## orthorhombic Hg3Cs2S4 in No. 72
DFT-PBE results
cell volume (36 atoms): 1132 Å³

## orthorhombic InSc2Zn in No. 63
optB88-vdW results
cell volume: 327.5 Å³
number of formula units Z: 4
volume per atom: 20.47 Å³

## tetragonal TlCuTe2 in No. 122
DFT (LDA) results
cell volume: 486.3 Å³
number of formula units Z: 4

## rhombohedral ZnCd3Se2Te2 in No. 160
Stillinger-Weber (force field) results
cell volume (hexagonal axes): 704.4 Å³
number of formula units Z: 3

## Ba3Si2Te2 in P2/c
r²SCANh results
cell volume (Z = 4): 1151 Å³
volume per atom: 41.09 Å³

## FeGa2 in Pmmm
DFT-HSE06 results
cell volume: 49.52 Å³
number of formula units Z: 1
volume per atom: 16.51 Å³

## monoclinic SnZnO2 in No. 6
DFT-PBE results
cell volume (Z = 1): 62.55 Å³

## NaCl-type RbI
PET-OMat-S (machine-learned potential) results
cell volume (8 atoms): 420.7 Å³

## monoclinic NbLaBa2O6 in No. 12
r²SCAN+rVV10 results
cell volume (Z = 2): 320.4 Å³

## cubic Na2O in No. 224
revPBE+D3(BJ) results
cell volume (6 atoms): 126.0 Å³

## cubic Cr2BeSe4 in No. 227
DFT-r2SCAN results
cell volume (Z = 8): 1072 Å³

## orthorhombic SnMnSb2O8 in No. 65
DFT-r2SCAN results
remark: not the ground state
cell volume: 285.0 Å³
number of formula units Z: 2

## cubic InPt2Na in No. 225
DFT-r2SCAN results
cell volume: 271.5 Å³
number of atoms in the cell: 16

## orthorhombic Ga4Zr in No. 65
DFT-PBE results
cell volume: 355.6 Å³
number of atoms in the cell: 20

## hexagonal AlBNAs in No. 187
PBE+D3(BJ) results
cell volume (Z = 1): 60.72 Å³

## tetragonal Zr2N2O in No. 139
DFT-r2SCAN results
cell volume: 178.0 Å³
number of formula units Z: 2